Computed values

Calculations on trigonal strontium lanthanum manganese oxide (SrLa₂Mn₃O₉) (P3̄m1) with r2SCAN+U yield a magnetic moment per formula unit of 11.00 μB.
Calculations on FeIr3 (P4/mmm) with PBEsol+SOC yield a magnetic moment per formula unit of 0.00 μB.
With r2SCANh, we obtain for monoclinic magnesium mercury zinc sulfide (Mg₁₈Hg₁₇ZnS₃₆) (C2) a magnetic moment per formula unit of 0.00 μB.
Calculations on tetragonal La-Sc-In compound La₁₂ScIn₃ (P4/mmm) with r2SCAN yield a magnetic moment per formula unit of 0.36 μB.
Calculations on triclinic SrS₃O₁₀ (P1) with r2SCAN+rVV10 yield a magnetic moment per formula unit of 0.00 μB.
Calculations on TaMnIr2 (P4/mmm) with HSEsol (remark: doubtful: it relaxed to a cell whose proportions differ from the given one's by over 8%; other calculations of this phase find no net moment) yield a magnetic moment per formula unit of 3.97 μB.
Calculations on PtNi (C2/m) with PBEsol yield a magnetic moment per formula unit of 1.00 μB.
With r2SCAN, we obtain for MgZn2-type Os₂Pu a magnetic moment per formula unit of 4.08 μB.
With PBE, we obtain for tetragonal Li-Y-Al compound Li₄YAl₈ (I4/mmm) a magnetic moment per formula unit of 0.00 μB.
With r2SCAN+U, we obtain for Sr2MnTeO6 (Fm-3m) a magnetic moment per formula unit of 0.00 μB.
Calculations on ZnWO4 (P2/c) with r2SCAN yield a magnetic moment per formula unit of 0.00 μB.
With r2SCAN, we obtain for tetragonal rubidium potassium palladium fluoride (RbK₂PdF₅) (P4/mbm) a magnetic moment per formula unit of 0.00 μB.
With PBEsol, we obtain for ZrRuCoGa (P-42m) a magnetic moment per formula unit of 0.07 μB.
Calculations on rhombohedral barium sulfate (R3m) with r2SCAN yield a magnetic moment per formula unit of 0.00 μB.
Calculations on orthorhombic FeSN (Pmn2₁) with LDA (remark: another spin order may be lower) yield a magnetic moment per formula unit of 0.81 μB.
Calculations on tetragonal rubidium sodium technetium oxide (RbNaTcO₄) (I4̄) with r2SCAN yield a magnetic moment per formula unit of 1.00 μB.
With PBEsol, we obtain for hexagonal titanium gallium oxide (Ti₅Ga₃O) (P6₃/mcm) a magnetic moment per formula unit of 0.00 μB.
Calculations on orthorhombic molybdenum cobalt boride (MoCo₂B₄) (Immm) with r2SCAN yield a magnetic moment per formula unit of 0.00 μB.
With r2SCAN, we obtain for orthorhombic antimony(III) oxide (Iba2) a magnetic moment per formula unit of 0.00 μB.
With r2SCAN, we obtain for tetragonal potassium zinc oxide (K₆Zn₂O₅) (P4₂/mnm) a magnetic moment per formula unit of 0.00 μB.
With r2SCAN, we obtain for rhombohedral Sn₂Na₂Rb₂Sb₂BrCl (R3m) a magnetic moment per formula unit of 0.00 μB.
With PBE, we obtain for Co4Ni3Cu (Pmmm) (remark: another spin order may be lower) a magnetic moment per formula unit of 8.82 μB.
Calculations on Cs3IO(IO3)2 (P1) with r2SCAN+rVV10 yield a magnetic moment per formula unit of 0.00 μB.
Calculations on cubic cobalt nickel selenide (CoNi₃Se₄) (P4̄3m) with PBEsol+SOC yield a magnetic moment per formula unit of 1.39 μB.
With LAK, we obtain for A15 GaCr₃ (remark: in its own antiferromagnetic order) a magnetic moment per formula unit of 0.00 μB.
With r2SCAN+SOC, we obtain for FePt6Zn (P4/mmm) a magnetic moment per formula unit of 4.48 μB.
With r2SCAN, we obtain for tetragonal Mn-Au compound MnAu₈ (I4/mmm) a magnetic moment per formula unit of 0.00 μB.
With r2SCAN, we obtain for cubic Zr-Cu-Cd compound ZrCu₂Cd (Fm3̄m) a magnetic moment per formula unit of 0.00 μB.
Calculations on InSiS3 (P1) with r2SCAN yield a magnetic moment per formula unit of 0.00 μB.
With WC, we obtain for orthorhombic Mn-Fe-Pt-Ni compound MnFePtNi (Pmmm) (remark: another spin order may be lower) a magnetic moment per formula unit of 7.05 μB.
With HSE06, we obtain for orthorhombic V-Al-Zn compound V₂AlZn₅ (C222) (remark: another spin order may be lower) a magnetic moment per formula unit of 5.01 μB.
With PBE, we obtain for monoclinic AlSi₃As (Cc) a magnetic moment per formula unit of 0.00 μB.